- tetragonal Zr₂Pt₂GaBi (P4̄m2, tetragonal): DFT (r2SCAN) unit cell volume 127.8 Å³, number of formula units Z 1, volume per atom 21.30 Å³
- cubic Cs₃InCl₆ (Fm3̄m, cubic): DFT (r2SCAN) unit cell volume 1515 Å³, number of formula units Z 4
- hexagonal K₂Be₂AsSb (P6̄m2, hexagonal): PET-MAD-S 1.6 (machine-learned potential) unit cell volume 151.6 Å³, number of formula units Z 1
- YMgSeS (Cmcm): DFT (r2SCAN) unit cell volume (Z = 4) 358.4 Å³
- Lu2Sc6AlN9 (R-3): hybrid DFT (HSE06) unit cell volume (hexagonal axes) 621.0 Å³, number of formula units Z 3
- tetragonal SrAl₂SnSi (I4mm, tetragonal): hybrid DFT (HSE06) (remark: doubtful: it relaxed to a cell whose proportions differ from the given one's by over 8%) unit cell volume 238.7 Å³, number of formula units Z 2
- TaTi5Co2 (P-4m2): EAM (force field) unit cell volume (Z = 1) 130.4 Å³
- CdAlI4 (P-1): r2SCAN+rVV10 unit cell volume 466.0 Å³, number of formula units Z 2
- HfAuCuAl (F-43m): MACE-MPA-0 (machine-learned potential) unit cell volume 264.3 Å³, number of formula units Z 4
- Cu3Ni (Pm-3m): EAM (force field) unit cell volume (Z = 1) 46.44 Å³
- tetragonal RbCo₂Se₂ (I4/mmm, tetragonal): PET-OMat-S (machine-learned potential) unit cell volume (Z = 2) 212.5 Å³
- RbMgZnBO3Br2 (R3): mBEEF unit cell volume (hexagonal axes, 27 atoms) 652.5 Å³
- cubic Tl₃PS₄ (I4̄3m, cubic): hybrid DFT (HSE06) unit cell volume 457.6 Å³, number of atoms in the cell 16
- rhombohedral CrAlH₆ (R3̄, rhombohedral): DFT (r2SCAN) unit cell volume (hexagonal axes) 202.6 Å³, number of formula units Z 3, volume per atom 8.441 Å³
- monoclinic Pd₈SbP₂ (C2/m, monoclinic): optPBE-vdW unit cell volume 351.4 Å³, number of atoms in the cell 22
- monoclinic Os₂O₂BrCl₃ (C2, monoclinic): r2SCAN+rVV10 unit cell volume 303.3 Å³, number of formula units Z 2